Simulation summary

According to r2SCAN, BaNb2O6 (Pbam) has a highest principal lattice thermal conductivity (LTC) at 300 K from an r2SCAN phonon BTE calculation of 6.88 W m⁻¹ K⁻¹. At the r2SCAN level, cubic ZnSe (temperature: 300) shows a highest principal lattice thermal conductivity (LTC) at 300 K from an r2SCAN phonon BTE calculation of 19.69 W m⁻¹ K⁻¹, an isotope-pure κph at T = 300 K, averaged over directions (BTE, r2SCAN) of 20.92 W m⁻¹ K⁻¹, a four-phonon contribution to the total scattering rate of heat-carrying phonons at 300 K (BTE, r2SCAN) of 16.1 %, a thermal-conductivity-weighted median phonon mean free path at 300 K from r2SCAN BTE calculations of 113.9 nm, a κL along a at 300 K (BTE, r2SCAN) of 19.69 W m⁻¹ K⁻¹ and a b-axis κl at T = 300 K obtained by solving the BTE with the r²SCAN functional of 19.69 W m⁻¹ K⁻¹. In the lab, ZnSe (F-43m) shows a thermal conductivity of 18 W/(m K) (polycrystal, CVD).